Computed values

Y2ScRhAl3Ge2 in Amm2 by r2SCAN meta-GGA → states at the Fermi level 0.28 per eV per atom
Sc5AsSe5 in C2/m by r2SCAN meta-GGA → states at the Fermi level 0.34 per eV per atom
MgZrPt2Bi2 in I-42d by r2SCAN meta-GGA → states at the Fermi level 0.027 per eV per atom
Cs₂SbCl₆ in I4₁/amd, no. 141 by r2SCAN+rVV10 → states at the Fermi level 0.27 per eV per atom
C₂₈H₁₈Eu₂N₄O₁₆S₂ in P1̄, no. 2 by r2SCAN+rVV10 → states at the Fermi level 0.13 per eV per atom
TaNbGaC in P3̄m1, no. 164 by r2SCAN meta-GGA → states at the Fermi level 0.39 per eV per atom
Rb2Mg3ScF12 in R-3m by r2SCAN meta-GGA → states at the Fermi level 0.47 per eV per atom
SrIrGaSn in R3m, no. 160 by r2SCAN meta-GGA → states at the Fermi level 0.63 per eV per atom
Ni₁₂SiB₅ in Immm, no. 71 by r2SCAN meta-GGA → states at the Fermi level 0.50 per eV per atom
Sc3Zr2 in C2/m by r2SCAN meta-GGA → states at the Fermi level 0.82 per eV per atom
LaPt3In3 in P63/m by r2SCAN meta-GGA → states at the Fermi level 0.50 per eV per atom
CaCo₂C₂ in I4/mmm, no. 139 by r2SCAN meta-GGA → states at the Fermi level 0.22 per eV per atom
Cu₆AsSe₂ in C2/c, no. 15 by r2SCAN meta-GGA → states at the Fermi level 0.43 per eV per atom
Sr₂CaCu₉ in R3̄m, no. 166 by r2SCAN meta-GGA → states at the Fermi level 0.46 per eV per atom
Mg₇Pd₂Ag in P3m1, no. 156 by r2SCAN meta-GGA → states at the Fermi level 0.37 per eV per atom
TiNi₄Cu in F4̄3m, no. 216 by r2SCAN meta-GGA → states at the Fermi level 0.59 per eV per atom
Rh₂Pt₅ in C2/m, no. 12 by r2SCAN meta-GGA → states at the Fermi level 1.24 per eV per atom
Mg₂PdSi in R3m, no. 160 by r2SCAN meta-GGA → states at the Fermi level 0.26 per eV per atom
CaAg₄In in F4̄3m, no. 216 by r2SCAN meta-GGA → states at the Fermi level 0.40 per eV per atom
La in P6/mmm by r2SCAN meta-GGA → states at the Fermi level 1.40 per eV per atom
La₃Al₄ in Immm, no. 71 by r2SCAN meta-GGA → states at the Fermi level 0.61 per eV per atom
NbW in Fd3̄m, no. 227 by r2SCAN meta-GGA → states at the Fermi level 0.65 per eV per atom
Tl₃InNp₂S₆ in C2/m, no. 12 by r2SCAN+rVV10 → states at the Fermi level 0.027 per eV per atom
Zn₃Ga₃Sn in P6₃/mmc, no. 194 by r2SCAN meta-GGA → states at the Fermi level 0.33 per eV per atom